{"compound": "Sc3CS2", "space_group": "C2/m", "method": "r2SCAN", "width of the photon-energy range with hyperbolic dispersion [eV]": 0.14, "average interband dielectric loss factor ε″ over the 800–2500 nm band": 1.3}